Within HSE06+BSE, C2H8BrN [C2/m] (on the lattice of C2H8IN) is found to have an Eb (lowest direct exciton) of 1.508 eV, an energy of the first bright exciton of 4.367 eV and a BSE refractive index at 589 nm of 1.740.
Within G0W0+BSE, C14H14N4O6 [P-1, #2] is found to have an Eb (lowest direct exciton) of 1.508 eV and a BSE refractive index at 589 nm of 1.751.
Within G0W0+BSE, CS2 [P42/mnm] (at 2 GPa) is found to have an Eb (lowest direct exciton) of 1.603 eV, an energy of the first bright exciton of 3.449 eV and a BSE refractive index at 589 nm of 2.062.
Within HSE06+BSE, rubidium azide [P4/mmm, #123] is found to have an Eb (lowest direct exciton) of 2.910 eV.
Within HSE06+BSE, AgKF2 [P6_3/mmc, #194] is found to have an Eb (lowest direct exciton) of 1.761 eV.
hafnium(IV) silicate [I4_1/amd, #141] (-1% biaxial strain parallel to (001)) was studied in HSE06+BSE, where its Eb (lowest direct exciton) equals 0.998 eV, its energy of the first bright exciton equals 6.749 eV and its BSE refractive index at 589 nm equals 2.020.
Within G0W0+BSE, cubic perovskite potassium cadmium trifluoride (same cell size and shape as RbCdF3) is found to have an Eb (lowest direct exciton) of 1.498 eV, an energy of the first bright exciton of 6.476 eV, a threshold energy for strong absorption (10 per micrometer) of 6.251 eV, a reflectance (589 nm) of 3.829 % and a real part of the complex refractive index at 589 nm of 1.487. As measured, unstrained KCdF3 (Pnma) has a refractive index of 1.46 (at 589 nm).